VSnKTe₄ (#6), 119Sn Mössbauer parameters by r2SCAN+rVV10 → Sn isomer shift relative to CaSnO₃ or SnO₂ 2.02 mm/s, electric quadrupole splitting at the tin nucleus 0.06 mm/s, EFG Vzz (Sn) -0.74 ×10²¹ V/m², asymmetry parameter of the electric field gradient at Sn 0.29
SnZnMgO₄ (#74) by r2SCAN → highest polar LO phonon frequency 695 cm⁻¹
SrThS3 (Pnma) by r2SCAN+rVV10 → ΔE_hull 25 meV atom⁻¹, E_coh per atom 5.89 eV atom⁻¹, volumetric mass density 5.47 g/cm³, energy of formation including the spin-orbit interaction -2.385 eV atom⁻¹
Al₂Ga₄Sr₃ (#12) by r2SCAN → imaginary dielectric function ε2 (interband only) at 0.5 eV 44, imaginary dielectric function ε2 (interband only) at 0.75 eV 24, imaginary dielectric function ε2 (interband only) at 1 eV 19, imaginary dielectric function ε2 (interband only) at 1.25 eV 18, imaginary dielectric function ε2 (interband only) at 1.5 eV 21, imaginary dielectric function ε2 (interband only) at 2 eV 26
Ni₈FeY₃ (#166) by r2SCAN → elastic stiffness C11 218 GPa, elastic stiffness C12 95.5 GPa, elastic stiffness C13 94.6 GPa, elastic stiffness C33 247 GPa, elastic stiffness C44 48.4 GPa, elastic stiffness C14 3.8 GPa
Ba7Sn(BO3)6 (R-3) by HSE06 → ion-clamped dielectric constant 2.99, real part of the refractive index 1.73, linear birefringence 0.006, reflectance in the transparent region below the gap 0.071, electronic polarisability 45.3 Å³ per formula unit
amorphous Al2SiO5, C on Si's site, mean over sites, Fermi level at the valence band's top, against graphite and Si by r2SCAN (remark: the same calculation in HSE06 failed its lab check; a learned potential made the glass) → formation energy of the +1 charge state 5.83 eV, formation energy of the 0 charge state 5.74 eV, formation energy of the -1 charge state 10.10 eV, formation energy of the -2 charge state 12.62 eV
Pt₆NiCr₂ (#69) by r2SCAN → elastic stiffness C11 338 GPa, elastic stiffness C12 166 GPa, elastic stiffness C13 197 GPa, elastic stiffness C22 322 GPa, elastic stiffness C23 172 GPa, elastic stiffness C33 337 GPa